* CuBe2GaSe4 [I-42m], electron transport: HSE06+SOC maximum PF/τ at 300 K with a Seebeck coefficient of at least 100 μV/K in magnitude 7.9 ×10¹⁰ W/(m K² s), maximum PF/τ at 600 K with a Seebeck coefficient of at least 100 μV/K in magnitude 37 ×10¹⁰ W/(m K² s)
* YAg3Te3 [R-3], p-type transport: HSE06+SOC peak thermoelectric power factor per relaxation time at 300 K 6.2 ×10¹⁰ W/(m K² s), peak thermoelectric power factor per relaxation time at 600 K 19 ×10¹⁰ W/(m K² s), peak thermoelectric power factor per relaxation time at 900 K 33 ×10¹⁰ W/(m K² s)
* TlSmS2 [R-3m], p-type transport: HSE06 peak thermoelectric power factor per relaxation time at 300 K 2.6 ×10¹⁰ W/(m K² s), peak thermoelectric power factor per relaxation time at 600 K 7.2 ×10¹⁰ W/(m K² s), peak thermoelectric power factor per relaxation time at 900 K 13 ×10¹⁰ W/(m K² s)
* Cu3PSe2S2 [Pmn21], electron transport: r2SCAN+SOC (remark: The undoped crystal's own electrons and holes change the coefficient by 10 μV/K or more up to 10¹⁹ per cm³ at 900 K, and the second set's often at heavier doping and lower temperature too. Those values hang on the gap, and on giving electrons and holes the same relaxation time. r2SCAN usually makes a gap too narrow. HSE06 gives these bands a gap of 1.56 eV) peak thermoelectric power factor per relaxation time at 300 K 16 ×10¹⁰ W/(m K² s), peak thermoelectric power factor per relaxation time at 600 K 34 ×10¹⁰ W/(m K² s), peak thermoelectric power factor per relaxation time at 900 K 45 ×10¹⁰ W/(m K² s)
* ZnGa2SeS3 [P1], electron transport: r2SCAN+SOC peak thermoelectric power factor per relaxation time at 300 K 3.1 ×10¹⁰ W/(m K² s), peak thermoelectric power factor per relaxation time at 600 K 11 ×10¹⁰ W/(m K² s), peak thermoelectric power factor per relaxation time at 900 K 24 ×10¹⁰ W/(m K² s)
* Pd(SO4)2 [C2/m], p-type transport: r2SCAN+SOC (remark: The undoped crystal's own electrons and holes change the coefficient by 10 μV/K or more up to 10¹⁸ per cm³ at 900 K, and the second set's often at heavier doping and lower temperature too. Those values hang on the gap, and on giving electrons and holes the same relaxation time. r2SCAN usually makes a gap too narrow. HSE06 gives these bands a gap of 2.83 eV; The holes are so heavy that they may hop rather than move in bands, which the calculation assumes) peak thermoelectric power factor per relaxation time at 300 K 14 ×10¹⁰ W/(m K² s), peak thermoelectric power factor per relaxation time at 600 K 18 ×10¹⁰ W/(m K² s), peak thermoelectric power factor per relaxation time at 900 K 21 ×10¹⁰ W/(m K² s)
* CdIn4As4Se [R3m], electron transport: HSE06+SOC peak thermoelectric power factor per relaxation time at 300 K 0.70 ×10¹⁰ W/(m K² s), peak thermoelectric power factor per relaxation time at 600 K 2.0 ×10¹⁰ W/(m K² s), peak thermoelectric power factor per relaxation time at 900 K 3.7 ×10¹⁰ W/(m K² s)
* NbSeBr3 [P2/c], electrons: HSE06+SOC peak thermoelectric power factor per relaxation time at 300 K 7.3 ×10¹⁰ W/(m K² s), peak thermoelectric power factor per relaxation time at 600 K 12 ×10¹⁰ W/(m K² s), peak thermoelectric power factor per relaxation time at 900 K 12 ×10¹⁰ W/(m K² s)